First-principles data

1. CaHf(PO<sub>4</sub>)<sub>2</sub> (P-3m1, trigonal): r²SCAN energy above hull 76 meV/atom, cohesive energy 6.17 eV/atom, density 4.32 g/cm³, formation energy with spin-orbit coupling -3.008 eV/atom
2. FrMgPO4·6H2O (F-43m): r²SCAN energy above hull 0.0 meV/atom, density 2.96 g/cm³, formation energy with spin-orbit coupling -1.529 eV/atom